DFT results

LaHCl2 (No. 160) was studied in r2SCAN+rVV10, where its barycentre of the filled part of the Cl 3p band referenced to the valence band edge Ev equals -1.68 eV. Rb2CaCe2Se6 (No. 12) was studied in r2SCAN+rVV10, where its barycentre of the filled part of the Se 4p band referenced to the valence band edge Ev equals -1.02 eV. Within r2SCAN+rVV10, CsLaZnTe3 (No. 63) is found to have a barycentre of the filled part of the Zn 3d band referenced to the valence band edge Ev of -6.66 eV, a 5s orbital population per Te atom (occupied states) of 1.8, a barycentre of the filled part of the Te 5s band referenced to the valence band edge Ev of -10.16 eV, a 5p orbital population per Te atom (occupied states) of 4.8 and a barycentre of the filled part of the Te 5p band referenced to the valence band edge Ev of -1.50 eV. K3Sr2PaS6 (No. 12) was studied in r2SCAN+rVV10, where its barycentre of the filled part of the S 3p band referenced to the valence band edge Ev equals -1.01 eV. Within r2SCAN+U+rVV10, TlMnPdCl6 (No. 1) is found to have a barycentre of the filled part of the Pd 4d band referenced to the valence band edge Ev of -1.70 eV, a 3p orbital population per Cl atom (occupied states) of 5.4 and a barycentre of the filled part of the Cl 3p band referenced to the valence band edge Ev of -2.68 eV. RbYCuBr5 (No. 15) was studied in r2SCAN+rVV10, where its barycentre of the filled part of the Br 4p band referenced to the valence band edge Ev equals -3.22 eV. Within r2SCAN+rVV10, Cs2Li2SnI6 (No. 12) is found to have a barycentre of the filled part of the I 5p band referenced to the valence band edge Ev of -1.67 eV. Within r²SCAN, K2LiNpS4 (No. 10) is found to have a barycentre of the filled part of the S 3p band referenced to the valence band edge Ev of -1.85 eV. Within r2SCAN+rVV10, Rb2Y2TiSe6 (No. 12) is found to have a barycentre of the filled part of the Se 4p band referenced to the valence band edge Ev of -1.94 eV. K5US5 (C2/m) was studied in r2SCAN+rVV10, where its barycentre of the filled part of the S 3p band referenced to the valence band edge Ev equals -1.38 eV. Fr2RbInI6 (Fm-3m) was studied in r2SCAN+rVV10, where its barycentre of the filled part of the I 5p band referenced to the valence band edge Ev equals -1.01 eV. K2YbCdAs2 (No. 115) was studied in r2SCAN+rVV10, where its barycentre of the filled part of the Cd 4d band referenced to the valence band edge Ev equals -9.53 eV, its 4s orbital population per As atom (occupied states) equals 1.6, its barycentre of the filled part of the As 4s band referenced to the valence band edge Ev equals -10.87 eV, its 4p orbital population per As atom (occupied states) equals 4.3 and its barycentre of the filled part of the As 4p band referenced to the valence band edge Ev equals -2.56 eV. Within r2SCAN+rVV10, AgGaI3Br (No. 1) is found to have a barycentre of the filled part of the I 5p band referenced to the valence band edge Ev of -1.72 eV, a 4p orbital population per Br atom (occupied states) of 5.4 and a barycentre of the filled part of the Br 4p band referenced to the valence band edge Ev of -2.34 eV.